{"formula": "trigonal HfZr2S2Se4", "sg": "P3m1", "xc": "r2SCAN+D3(BJ)", "unit cell volume [Å³]": 220.2, "number of atoms in the cell": 9}
{"formula": "Ac2NTeI", "sg": "C2/m", "xc": "PET-MAD-S 1.6 (machine-learned potential)", "unit-cell volume (Z = 4) [Å³]": 687.2}
{"formula": "hexagonal PbSe", "sg": "P63/mmc", "xc": "PBEsol", "cell volume V [Å³]": 139.6, "number of formula units Z": 2}
{"formula": "Li2TiF6", "sg": "P-31m", "xc": "r2SCAN", "cell volume V [Å³]": 90.45, "number of atoms in the cell": 9}